First-principles data

Crystal; Space group; Functional; Result
LiO2; Pnnm; r²SCAN; "unit cell volume 50.64 Å³; number of atoms in the cell 6"
Sr2Ir3O8; P4132; r2SCAN+rVV10; unit cell volume (Z = 4) 741.5 Å³
FeMo; Pm3̄m, #221; r²SCAN; unit-cell volume (2 atoms) 27.48 Å³
Na₃Ba₃BiP₂; P6̄, #174; LDA; "unit cell volume 264.8 Å³; number of atoms in the cell 9"